Computed values

With GFN1-xTB (tight binding), we obtain for AlB$_{3}$P$_{4}$ (Imm2, no. 44) (remark: doubtful: it relaxed to a cell whose proportions differ from the given one's by over 8%) a unit cell volume (16 atoms) of 306.8 Å³.
Calculations on Be$_{6}$O$_{3}$(BO$_{3}$)$_{2}$ (C2/c, no. 15) with r2SCAN meta-GGA yield a unit cell volume of 514.8 Å³ and a number of formula units Z of 4.
Calculations on Cs$_{3}$LaSc$_{2}$S$_{6}$ (Cm, no. 8) with HISS yield a unit cell volume (24 atoms) of 670.2 Å³.
With GGA-PBEsol, we obtain for Fe6AlSi (R-3m) a unit cell volume (hexagonal axes) of 262.4 Å³ and a number of atoms in the cell of 24.
Calculations on Cd$_{2}$Bi (P6/mmm, no. 191) with GGA-PBE yield a unit cell volume of 80.96 Å³, a number of atoms in the cell of 3 and a volume per atom of 26.99 Å³.
Calculations on monoclinic Li3UTe4 (P2/c) with r²SCAN+rVV10 yield a unit cell volume of 434.1 Å³ and a number of formula units Z of 2.
Calculations on IrCoNiSi$_{6}$ (Imm2, no. 44) with MACE-MPA-0 (machine-learned potential) yield a unit cell volume of 251.2 Å³ and a number of formula units Z of 2.
With r2SCAN meta-GGA, we obtain for Pb$_{3}$SnO$_{5}$ (Pmc2$_{1}$, no. 26) a unit cell volume of 316.4 Å³, a number of formula units Z of 2 and a volume per atom of 17.58 Å³.